Crystal & Symmetry & System & Theory & Result \\
\hline
Li$_2$TaNbO$_4$ & P$\bar{6}$m2, #187 & absolute temperature 300 K & r2SCAN & cubic forces at classical thermal displacements percent of harmonic 11; four phonon percent of heat carrying phonons scattering 13; tunnelling percent of conductivity 1 \\
CrThS$_3$ & Pnma, #62 & absolute temperature 300 K & r2SCAN & cubic forces at classical thermal displacements percent of harmonic 17; four phonon percent of heat carrying phonons scattering 20; tunnelling percent of conductivity 15 \\
Pt$_7$Cu & Fm$\bar{3}$m, #225 & absolute temperature 300 K & r2SCAN & cubic forces at classical thermal displacements percent of harmonic 15; four phonon percent of heat carrying phonons scattering 7 \\
YSc(BO3)2 & R-3 & at 300 K & r2SCAN & cubic forces at classical thermal displacements percent of harmonic 14; four phonon percent of heat carrying phonons scattering 4; tunnelling percent of conductivity 4 \\
Mo$_2$C & P$\bar{3}$1m, #162 & absolute temperature 600 K & r2SCAN & cubic forces at classical thermal displacements percent of harmonic 20; four phonon percent of heat carrying phonons scattering 10; tunnelling percent of conductivity 2 \\
NiGa$_2$GeO$_6$ & C2/c, #15 & absolute temperature 600 K & r²SCAN+U & cubic forces at classical thermal displacements percent of harmonic 20; four phonon percent of heat carrying phonons scattering 6; tunnelling percent of conductivity 6 \\
ScNbCo$_2$Bi$_2$ & Pmn2$_1$, #31 & absolute temperature 600 K & r2SCAN & cubic forces at classical thermal displacements percent of harmonic 19; four phonon percent of heat carrying phonons scattering 8; tunnelling percent of conductivity 4 \\
Pr$_2$O$_2$(CN$_2$) & P$\bar{3}$m1, #164 & absolute temperature 300 K & r2SCAN & cubic forces at classical thermal displacements percent of harmonic 16; four phonon percent of heat carrying phonons scattering 18; tunnelling percent of conductivity 4 \\
Ba5Au2O8 & I4/mmm & at 600 K & r2SCAN & cubic forces at classical thermal displacements percent of harmonic 26; four phonon percent of heat carrying phonons scattering 23; tunnelling percent of conductivity 31 \\
trigonal Te & - & absolute temperature 600 K & r²SCAN+rVV10 & cubic forces at classical thermal displacements percent of harmonic 30; four phonon percent of heat carrying phonons scattering 13; tunnelling percent of conductivity 7 \\
Ag2Cr2SbS6 & C2/m & at 600 K & r2SCAN & cubic forces at classical thermal displacements percent of harmonic 24; four phonon percent of heat carrying phonons scattering 24; tunnelling percent of conductivity 8 \\
TmPO$_4$ & I4$_1$/amd, #141 & absolute temperature 300 K & r2SCAN & cubic forces at classical thermal displacements percent of harmonic 12; four phonon percent of heat carrying phonons scattering 5; tunnelling percent of conductivity 2 \\